At the HSE06 level, orthorhombic BaMnN₃ in Cmcm shows a density of states within about 0.2 eV of the Fermi level of 0.221 states/eV per atom. According to r2SCAN+rVV10 with HSE06 band edges, Pm on Cd's site in CdZnSe2 in Pmn21 (in the growth that favours it most) has a formation energy with Fermi level at valence band top (charge +1) of -0.14 eV and a formation energy with Fermi level at valence band top (charge 0) of 1.69 eV. At the RPBE level, the (111) surface plane of tetragonal Mn₁₁Pd₂₁ in P4/mmm shows an adsorption energy of H by RPBE of -0.36 eV, an adsorption energy of CO by RPBE of -1.17 eV and an adsorption energy of H less that of CO by RPBE of 0.81 eV. According to r2SCAN, glassy Si–La–O–N (25.1 at.% Si, 12.4 at.% La, 50 at.% O and 12.5 at.% N) (remark: a learned potential made the glass) has a formation energy of -2.790 eV/atom. According to PBEsol, B1 OZn has a mean electronic relative permittivity of 5.420, a long-wavelength refractive index (mean over directions) of 2.328 and a birefringence (extraordinary less ordinary index) of 0.000. In experiments on OZn (P63mc), the electronic permittivity is 3.7. In experiments on OZn (zincite, P63mc), the refractive index is 2.013 (at 589 nm) and the size of the birefringence is 0.016 (at 589 nm, natural crystal, 99.63% OZn). According to r2SCAN+rVV10, BaSnO₃ (110) (Pm3̄m) with a Ba₂PbO₄ (001) (I4/mmm) overlayer, fit 3 has a work of separation of 0.745 J/m², a shortest distance across of 2.52 Å and an interface dipole of -1.42 eV. At the r2SCAN level, monoclinic IrPd₂Sc₈ in C2/m shows an elastic constant (C44) of 32.6 GPa, an elastic constant (C55) of 25.6 GPa, an elastic constant (C66) of 26.8 GPa, an elastic constant (C15) of -4.3 GPa, an elastic constant (C25) of 1.5 GPa and an elastic constant (C35) of -0.6 GPa. At the r2SCAN level, Zr4AlC2 in Cmcm shows a shear modulus of 100.1 GPa and a Young's modulus of 246 GPa. At the r2SCAN level, monoclinic B₁₀Na₂O₁₇Tl₂ in C2/c shows an electrons per atom (filled shells, Tl 6s) of 1.9, a band centre from the valence band top (filled shells, Tl 6s) of -2.65 eV, an electrons per atom (filled shells, Tl 6p) of 0.4, a band centre from the valence band top (filled shells, Tl 6p) of -2.10 eV, an electrons per atom (filled shells, B 2p) of 1.1 and a band centre from the valence band top (filled shells, B 2p) of -5.24 eV. At the LDA+SOC level, monoclinic Ga₃InP₄ in Pm (3 GPa) shows a computed band gap of 0.98 eV. According to r2SCAN+rVV10, Fm-3m Rb2Te(111) on Fm-3m Xe(100) has a work of separation of 0.10 J/m², a shortest distance across of 3.88 Å and an interface dipole of -0.10 eV. At the r2SCAN level, Ca4Bi2Se in Fd-3m shows a density of 4.02 g/cm³, an energy above competing phases of 206 meV/atom and a cohesive energy of 3.42 eV/atom.